Formula; Space group; Case; Method; Remark; Result
La2MgCu3Ge4; P-4m2; -; r2SCAN; -; "number of electrons in occupied 4s states per Ge atom 1.5; occupied Ge 4s band center relative to the Fermi level -8.54 eV; number of electrons in occupied 4p states per Ge atom 3.2; occupied Ge 4p band center relative to the Fermi level -2.76 eV"
Bi24V2O41; P222; Ni on Bi's site; r²SCAN, against HSE06's band edges; -; "donor ionization energy ΔE_D from the conduction band edge 2.28 eV; acceptor ionization energy ΔE_A from the valence band edge 0.98 eV; depth of the defect's deepest level from the nearer band edge 0.98 eV"
film of Sr(111) on LaAlO3(11−20) (rhombohedral perovskite structure); -; -; r²SCAN+rVV10 with HSE06 band edges; -; n-type SBH 0.88 eV
copper(II) diselenite; C2/c; -; r²SCAN+rVV10 and HSE06; -; static relative permittivity 7.6
C18H12F2O6; P21/c; -; HSE06; -; "calculated direct gap E_g^dir 4.96 eV; calculated E_g (with SOC) 4.96 eV"
NiRu2Pt2; I4/mmm; -; r2SCAN; -; "imaginary part of the interband dielectric function at 0.5 eV 161; imaginary part of the interband dielectric function at 0.75 eV 102; imaginary part of the interband dielectric function at 1 eV 80; imaginary part of the interband dielectric function at 1.25 eV 58; imaginary part of the interband dielectric function at 1.5 eV 53; imaginary part of the interband dielectric function at 2 eV 37"
BaMgMo2O8; P-3m1; -; r2SCAN; -; calculated band gap 4.62 eV
Rh3NiB2; C2/m; (100) face, 10.9-Å-thick slab; PBEsol; -; surface energy 2.51 J m⁻²
alpha-SnO; P4/nmm; interstitial H; a hydrogen-like model (on r²SCAN+rVV10's band mass); a hydrogen-like estimate; "depth of the defect's deepest level from the nearer band edge 0.01 eV; donor ionization energy ΔE_D from the conduction band edge 0.01 eV"
La2YFe3Si6; C2/m; -; r2SCAN; -; "unit-cell edge length a 6.779 Å; b lattice parameter 11.73 Å; lattice parameter c 5.742 Å; crystallographic density D_x 5.558 g/cm^3; average nearest-neighbour interatomic distance 2.505 Å; β (conventional cell) 113.1 deg"
SrCa7Mn7TiO22; Cm; -; r²SCAN+U; -; "number of electrons in occupied 3d states per Mn atom 4.9; occupied Mn 3d band center relative to the Fermi level -4.58 eV; number of electrons in occupied 3d states per Ti atom 2.1; occupied Ti 3d band center relative to the Fermi level -4.75 eV; number of electrons in occupied 2p states per O atom 5.1; occupied O 2p band center relative to the Fermi level -3.57 eV"
CaLaCu2; Amm2; -; r2SCAN; -; "EFG tensor eigenvalue V_zz for Ca -0.81 ×10²¹ V/m²; EFG asymmetry parameter η at the Ca site 0.54; abs(C_Q) for Ca 0.803 MHz; frequency of the uppermost Ca NQR line 0.167 MHz; EFG tensor eigenvalue V_zz for La 4.16 ×10²¹ V/m²; EFG asymmetry parameter η at the La site 0.67"
C13H22B2N2Zn; P-1; -; r²SCAN+rVV10; -; "K/G 2.77; speed of longitudinal sound waves 3.49 km s⁻¹; transverse sound velocity 1.72 km s⁻¹; average acoustic velocity 1.93 km s⁻¹; T_D 280 K; amorphous limit of the lattice thermal conductivity 0.91 W/m-K"
Hg8In; I4/mmm; (301) face; r²SCAN+rVV10; -; surface energy 0.45 J m⁻²
Cu3Co9O16; R3m; -; HSE06; -; "max. abs. magnetic moment per Co atom (within atomic spheres) 2.52 μ_B; max. abs. magnetic moment per Cu atom (within atomic spheres) 1.05 μ_B; max. abs. magnetic moment per O atom (within atomic spheres) 0.19 μ_B"
RbLiF3; P21/c; -; HSE06; -; "calculated direct gap E_g^dir 2.69 eV; calculated E_g (with SOC) 2.68 eV"